{"compound": "ZrSiGe2", "space_group": "P3m1, #156", "method": "DFT (PBEsol)", "unit cell volume (8 atoms) [Å³]": 161.1}
{"compound": "ZrPt2SSe5", "space_group": "P3m1", "method": "r2SCAN+D3(BJ)", "unit cell volume [Å³]": 197.0, "number of atoms in the cell": 9}
{"compound": "SnCu3", "space_group": "I4/mmm, #139", "method": "AM05", "unit cell volume [Å³]": 111.1, "number of formula units Z": 2}
{"compound": "Cd2MnSe3", "space_group": "P63mc", "method": "HISS", "remark": "not the ground state", "unit cell volume [Å³]": 333.1, "number of atoms in the cell": 12}
{"compound": "CoSr2Ge2O7", "space_group": "P-42_1m, #113", "method": "r2SCAN+U", "unit cell volume [Å³]": 356.6, "number of formula units Z": 2}
{"compound": "Zn3AuSc4", "space_group": "P4/mmm, #123", "method": "HSE06 hybrid DFT", "unit cell volume (Z = 1) [Å³]": 151.5}
{"compound": "rock salt indium mononitride", "method": "r2SCAN meta-GGA", "unit cell volume [Å³]": 100.9, "number of formula units Z": 4}
{"compound": "NbTa2VC4", "space_group": "Pmm2, #25", "method": "PET-OMAD-S (machine-learned potential)", "unit cell volume [Å³]": 83.96, "number of atoms in the cell": 8}
{"compound": "ThPuBr6", "space_group": "R-3", "method": "r2SCAN+rVV10", "unit cell volume (hexagonal axes) [Å³]": 851.3, "number of atoms in the cell": 24}
{"compound": "NbYSe4", "space_group": "C2/c, #15", "method": "MACE-MPA-0 (machine-learned potential)", "unit cell volume [Å³]": 605.2, "number of formula units Z": 4}
{"compound": "CrGaGeS5", "space_group": "Pmn2_1, #31", "method": "r2SCAN+rVV10", "unit cell volume (64 atoms) [Å³]": 1396, "volume per atom [Å³]": 21.82}
{"compound": "LiRbF2", "space_group": "Cmcm, #63", "method": "r2SCAN meta-GGA", "unit cell volume [Å³]": 242.8, "number of atoms in the cell": 16, "volume per atom [Å³]": 15.17}
{"compound": "Pd3Ni3Te4", "space_group": "Cm, #8", "method": "r2SCAN meta-GGA", "unit cell volume (Z = 2) [Å³]": 363.0, "volume per atom [Å³]": 18.15}
{"compound": "Zr3S4", "space_group": "Cmmm, #65", "method": "r2SCAN meta-GGA", "unit cell volume (14 atoms) [Å³]": 275.7, "volume per atom [Å³]": 19.69}
{"compound": "Be2Si2PBi3", "space_group": "C2", "method": "r2SCAN-L", "unit cell volume [Å³]": 387.3, "number of formula units Z": 2}
{"compound": "GaAl3P2As2", "space_group": "Amm2, #38", "method": "r2SCAN+D3(BJ)", "unit cell volume [Å³]": 341.6, "number of formula units Z": 2, "volume per atom [Å³]": 21.35}
{"compound": "AcMnRbBr6", "space_group": "P-31c, #163", "method": "r2SCAN+U+rVV10", "unit cell volume [Å³]": 681.8, "number of formula units Z": 2, "volume per atom [Å³]": 37.88}
{"compound": "Ag2NaRbTe2", "space_group": "P-3m1, #164", "method": "MACE-MPA-0 (machine-learned potential)", "unit cell volume [Å³]": 182.9, "number of formula units Z": 1}
{"compound": "Cu6AlSi", "space_group": "Pmm2", "method": "r2SCAN meta-GGA", "unit cell volume (8 atoms) [Å³]": 95.12}
{"compound": "Ca3TeSeS", "space_group": "Imm2, #44", "method": "r2SCAN+rVV10", "unit cell volume [Å³]": 322.1, "number of atoms in the cell": 12, "volume per atom [Å³]": 26.84}
{"compound": "PdPt2Y", "space_group": "Cmmm, #65", "method": "r2SCAN+SOC", "unit cell volume (Z = 2) [Å³]": 137.2}
{"compound": "CuRu2", "space_group": "I4/mcm, #140", "method": "MACE-MPA-0 (machine-learned potential)", "unit cell volume (12 atoms) [Å³]": 159.4, "volume per atom [Å³]": 13.28}
{"compound": "Ni7Sc4Si2", "space_group": "Pbam, #55", "method": "DFT (PBE)", "unit cell volume [Å³]": 365.0, "number of atoms in the cell": 26}
{"compound": "CaCrO4", "space_group": "Imma", "method": "r2SCAN meta-GGA", "unit cell volume (24 atoms) [Å³]": 334.4}
{"compound": "MoTaN2", "space_group": "P-3m1, #164", "method": "DFT (PBEsol)", "unit cell volume [Å³]": 40.78, "number of atoms in the cell": 4, "volume per atom [Å³]": 10.19}
{"compound": "kesterite Cu2CdGeS4", "space_group": "I-4", "method": "vdW-DF-C09", "unit cell volume (Z = 2) [Å³]": 315.7}
{"compound": "1T-tantalum disulphide", "method": "r2SCAN+rVV10", "unit cell volume [Å³]": 58.31, "number of formula units Z": 1}
{"compound": "PdTaS2", "space_group": "R-3m, #166", "method": "PET-OMat-S (machine-learned potential)", "unit cell volume (hexagonal axes, Z = 3) [Å³]": 217.1}
{"compound": "L10 PtNi", "space_group": "P4/mmm, #123", "method": "EAM (force field)", "unit cell volume [Å³]": 25.21, "number of atoms in the cell": 2}
{"compound": "FeAl2Co3", "space_group": "P-3m1, #164", "method": "PET-OMat-S (machine-learned potential)", "unit cell volume (Z = 1) [Å³]": 69.43, "volume per atom [Å³]": 11.57}
{"compound": "Al4N2PAs", "space_group": "Pmm2, #25", "method": "HSE06 hybrid DFT", "unit cell volume (8 atoms) [Å³]": 121.3, "volume per atom [Å³]": 15.16}
{"compound": "SnTi4C2Se", "space_group": "P-6m2, #187", "method": "r2SCAN+rVV10", "unit cell volume [Å³]": 112.5, "number of formula units Z": 1}